First-principles data

We ran r2SCAN on AcNiAl in P2₁3, #198 and found that its r2SCAN-calculated hydrogen adsorption energy ΔE_H is -0.833 eV and its ΔE_CO* (r2SCAN) is -2.20 eV.

When the (111) surface of NbAl in Cmmm, #65 (slab: large) is calculated with r2SCAN, the r2SCAN-calculated hydrogen adsorption energy ΔE_H is -0.829 eV.